Compound & Space group & System & Theory & Remark & Result \\
\hline
SrAl$_{2}$Ge$_{2}$O$_{8}$ & P$\bar{3}$ & - & r2SCAN shifted to the HSE06 gap & - & n(0) 1.60; ε$_{inf}$ 2.56; index of refraction n for 589 nm light 1.61; zero-frequency electronic birefringence Δn(0) 0.006; birefringence (λ = 589 nm) 0.005; reciprocal dispersive power 61 \\
PdZn$_{2}$Al & P6$_{3}$/mmc & - & r²SCAN & - & density ρ 7.164 g/cm^3; mean nearest-neighbour distance 2.520 angstrom; a-axis lattice constant 4.217 angstrom; c 7.951 angstrom; average distance from the Pd site to its 11 nearest neighbors 2.662 angstrom \\
Mn$_{5}$SeTe$_{4}$ & I$\bar{4}$m2 & - & PBEsol & not the ground state & bulk modulus B$_{0}$ 35 GPa \\
CdAl$_{4}$Sb$_{4}$S & R3m & Si$_{Al}$ defect, 3a site (0, 0, 0.6), most favorable growth conditions for the defect & r2SCAN+rVV10 with HSE06 band edges & - & formation energy at the VBM for charge state +1 0.07 eV; formation energy at the VBM for charge state 0 1.39 eV; formation energy at the VBM for charge state -1 3.22 eV \\
Mg$_{2}$MnVO$_{6}$ & P1 & - & r2SCAN+U & - & average spin moment m$_{s}$ per Mn site including the moments it induces 4 Bohr magnetons \\
Ag$_{2}$B$_{2}$SeS$_{3}$ & C2 & F$_{Se}$ defect & r2SCAN with HSE06 band edges & - & (+1/0) donor level above the valence band 1.46 eV; (+1/0) donor level below the conduction band 1.29 eV; (0/-1) acceptor level above the valence band 1.67 eV; (0/-1) acceptor level below the conduction band 1.08 eV \\
C$_{13}$H$_{17}$ClN$_{4}$O & P$\bar{1}$ & - & r2SCAN+rVV10 & - & ΔE$_{f}$ -0.2 eV per atom \\
LuMg(100) [Pm$\bar{3}$m] on a BaTiO$_{3}$(100) [P4mm] substrate & - & - & r2SCAN+rVV10 with HSE06 band edges & this method failed a lab check: a barrier's change between two metals on one substrate & n-type SBH 0.07 eV; p-type SBH 3.21 eV \\
I$_{4}$Cl & P1 & - & r2SCAN+rVV10 & - & I–Cl nearest-neighbor distance 2.41 angstrom; smallest iodine–iodine separation d$_{min}$ 2.84 angstrom \\
orthorhombic-I hafnium oxide & - & O vacancy hopping, ion charge: -2, path: the easiest & r2SCAN on a learned potential's paths & - & E$_{m}$ 0.58 eV \\
Ba$_{2}$SrWO$_{6}$ & C2/m & H$_{i}$ defect & r2SCAN with HSE06 band edges & - & number of unpaired electrons in the +1 charge state 0.00; number of unpaired electrons in the 0 charge state 1; number of unpaired electrons in the -1 charge state 0.00 \\
Sr$_{6}$Ag$_{2}$O & P2$_{1}$/c & - & r²SCAN & - & energy above hull (E$_{hull}$) 59 meV atom⁻¹; cohesive energy 2.88 eV per atom; density ρ 4.05 g/cm^3 \\
MgCoGe$_{2}$O$_{6}$ & P$\bar{1}$ & - & HSE06 & - & computed bandgap 3.3 eV \\
MoTi$_{4}$N$_{5}$ & I4/mmm & using the HfTi$_{4}$N$_{5}$ cell parameters & r²SCAN & - & density of electronic states g(E) within roughly 0.2 eV on either side of the Fermi level 0.455 states/eV per atom; Hill shear modulus 149.4 GPa; modulus of elasticity (Hill average) 375.7 GPa; c$_{11}$ 479.1 GPa; c$_{12}$ 184.8 GPa; c$_{13}$ 117.4 GPa \\
La2Pt2GeAs & P-6m2 & - & r²SCAN & - & electric field gradient V$_{zz}$ at La -3.41 ×10²¹ V/m²; La quadrupolar asymmetry parameter η$_{Q}$ 0.00; absolute value of eQV_zz/h at the lanthanum nucleus 17.0 MHz; highest pure quadrupole resonance frequency of lanthanum 3.64 MHz; electric field gradient V$_{zz}$ at As -14.0 ×10²¹ V/m²; As quadrupolar asymmetry parameter η$_{Q}$ 0.00 \\
laurionite-type barium hydroxide iodide & - & (100)-oriented surface, H termination above Ba & r2SCAN+rVV10 & - & surface energy per unit area 0.4 J m⁻² \\
Y$_{6}$C$_{3}$TeS$_{2}$ & C2/m & - & r²SCAN & - & real part of the dielectric function at 633 nm 9.0; imaginary dielectric function ε$_{2}$(633 nm) 7.8 \\
GdY$_{7}$O$_{12}$ & I2$_{1}$2$_{1}$2$_{1}$ & - & r2SCAN and HSE06 & - & elastic modulus c$_{11}$ 220 GPa; elastic modulus c$_{12}$ 112 GPa; elastic modulus c$_{13}$ 112 GPa; elastic modulus c$_{22}$ 220 GPa; elastic modulus c$_{23}$ 112 GPa; elastic modulus c$_{33}$ 222 GPa \\
Zr$_{5}$CP$_{3}$ & P6$_{3}$/mcm & - & r²SCAN & - & real part of the dielectric function at 633 nm -0.25; imaginary dielectric function ε$_{2}$(633 nm) 22 \\
Ta$_{2}$V$_{3}$Mo & R$\bar{3}$m & - & r²SCAN & - & electric field gradient V$_{zz}$ at Ta -2.07 ×10²¹ V/m²; Ta quadrupolar asymmetry parameter η$_{Q}$ 0.00; absolute value of eQV_zz/h at the tantalum nucleus 159 MHz; highest pure quadrupole resonance frequency of tantalum 34.0 MHz; electric field gradient V$_{zz}$ at V 1.82 ×10²¹ V/m²; V quadrupolar asymmetry parameter η$_{Q}$ 0.43 \\
Cs$_{2}$KLiSe$_{2}$ & Ibam & - & r2SCAN+rVV10 shifted to the HSE06 gap & - & photon energy hν at the 1 per micron onset of direct absorption 3.32 eV; computed absorption onset energy minus bandgap 0.18 eV; photon energy hν at the 10 per micron onset of direct absorption 3.85 eV; direct absorption coefficient at 589 nm 0.00 per μm; maximum theoretical PV efficiency for a 0.5-micrometer-thick absorber (direct absorption only) 2.0 % \\
MgTiGa2 & P4/mmm & +1.6% uniaxial strain along [001] & AM05 & - & lowest zone-center optical phonon frequency (negative if imaginary) 152.0 1/cm \\
Cs$_{2}$YP$_{2}$S$_{7}$ & C2 & - & r2SCAN+rVV10 & - & n(Cs 5p) per atom summed over filled states 6.0; occupied Cs 5p band centre relative to the VBM -7.39 eV; n(Y 4d) per atom summed over filled states 1.7; n(P 3p) per atom summed over filled states 2.9; n(S 3p) per atom summed over filled states 4.7; occupied S 3p band centre relative to the VBM -2.11 eV \\
ZrTiTa4Mo6 & C2/m & - & PBEsol & - & density of electronic states g(E) within roughly 0.4 eV on either side of the Fermi level 0.995 states/eV per atom; Hill shear modulus 53.05 GPa; modulus of elasticity (Hill average) 147.2 GPa; Poisson's ratio ν$_{H}$ in the Hill approximation 0.388; longitudinal sound velocity v$_{l}$ (polycrystalline) 4.884 km s⁻¹; S-wave velocity of the polycrystalline material 2.090 km s⁻¹ \\